Computed values

| Compound | Symmetry | Functional | Remark | Ratio of bulk modulus to shear modulus | Speed of sound (longitudinal) [km/s] | Transverse speed of sound [km/s] | Average speed of sound [km/s] | Debye temperature θ$_{D}$ [K] | Glass limit of κ$_{lat}$ [W/m·K] |
|---|---|---|---|---|---|---|---|---|---|
| tetragonal BaCu$_{2}$BS$_{4}$ | #121 | r2SCAN | metallic, and in good metals electrons carry most of the heat | 2.51 | 5.04 | 2.57 | 2.88 | 323 | 0.80 |
| triclinic MgMn$_{4}$O$_{4}$F$_{6}$ | #1 | r²SCAN+U | - | 2.44 | 6.01 | 3.09 | 3.46 | 457 | 1.3 |
| monoclinic C$_{13}$H$_{21}$NO$_{3}$ | #4 | r²SCAN+rVV10 | - | 1.76 | 3.81 | 2.17 | 2.41 | 356 | 1.1 |
| monoclinic lithium neptunium sulfide Li$_{3}$NpS$_{4}$ | #13 | r2SCAN | - | 1.81 | 4.09 | 2.31 | 2.57 | 287 | 0.68 |
| trigonal Ba$_{3}$As$_{2}$S$_{8}$ | #164 | r²SCAN+rVV10 | - | 1.92 | 4.06 | 2.25 | 2.51 | 251 | 0.54 |
| CaCo2Ga5 | Immm | r2SCAN | metallic, and in good metals electrons carry most of the heat | 2.10 | 4.53 | 2.45 | 2.73 | 320 | 0.81 |
| Mn(VO)2(PO4)2 | P21/c | r²SCAN+U | - | 1.83 | 6.83 | 3.84 | 4.27 | 561 | 1.6 |
| Ca5Cr3O13 | P1 | r²SCAN+U | - | 2.34 | 5.84 | 3.05 | 3.41 | 426 | 1.2 |